Calculated properties

According to r2SCAN+rVV10 with HSE06 band edges, a Hᵢ center in CuP₂Se in Pbca, orthorhombic (in the growth that favours it most) has a formation energy (EF = Eg/2) of 1.58 eV.
At the r2SCAN with HSE06 band edges level, a N_Si center in Ru₃Al₂Si₃ in P1̄, triclinic (site 2i at 0.27 0.03 0.52, in the growth that favours it most) (remark: further charges may be stable) shows a formation energy (EF = Eg/2) of 4.54 eV.
At the r2SCAN with HSE06 band edges level, P on Si's site in X2-Lu2SiO5 in C2/c (in the growth that favours it most) (remark: further charges may be stable) shows a formation energy (EF = Eg/2) of -0.41 eV.
According to r2SCAN with HSE06 band edges, a F_O center in zircon-type yttrium orthoarsenate (in the growth that favours it most) (remark: further charges may be stable) has a formation energy (EF = Eg/2) of 1.28 eV.
At the r2SCAN with HSE06 band edges level, a V_As center in CdSb-type zinc monoarsenide (in the growth that favours it most) shows a formation energy (EF = Eg/2) of 1.72 eV.
According to r2SCAN with HSE06 band edges, a S_P center in BaP₁₀ in Cmc2₁, orthorhombic (site 4a at 0 0.19 0.58, in the growth that favours it most) (remark: further charges may be stable) has a formation energy (EF = Eg/2) of 0.82 eV.
At the r2SCAN with HSE06 band edges level, a F_O center in calcium metagermanate in P1̄, triclinic (site 2i at 0.36 0.88 0.62, in the growth that favours it most) shows a formation energy (EF = Eg/2) of 0.44 eV.
At the r2SCAN with HSE06 band edges level, a V_Ta center in CsBa₂Ta₃O₁₀ in P4/mmm, tetragonal (site 1d at 0.5 0.5 0.5, in the growth that favours it most) shows a formation energy (EF = Eg/2) of 6.06 eV.
According to r2SCAN with HSE06 band edges, a N_Bi center in antiperovskite Ca₃BiN (in the growth that favours it most) has a formation energy (EF = Eg/2) of 2.18 eV.
According to r2SCAN with HSE06 band edges, interstitial Cu in AgPO3 in P21/c (in the growth that favours it most) (remark: further charges may be stable) has a formation energy (EF = Eg/2) of 1.63 eV.
At the r2SCAN with HSE06 band edges level, La on Sr's site in Sr2MgTeO6 in C2/m (in the growth that favours it most) (remark: further charges may be stable) shows a formation energy (EF = Eg/2) of -0.55 eV.
According to r2SCAN with HSE06 band edges, an Y_Si center in alpha-trisilicon tetranitride (site 6c at 0.08 0.51 0, in the growth that favours it most) has a formation energy (EF = Eg/2) of 3.07 eV.